DFT results

Ca2InN (space group Cmcm), wavelength: 633, thickness: 10 / PBEsol / CIELAB b* -2 / CIELAB chroma 2 / solar absorptivity of a planar surface 50 % / visible light transmission (VLT) at 10 nm film thickness 35 % / hyperbolic bandwidth 1.12 eV / ΔR between polarizations at 633 nm 11 points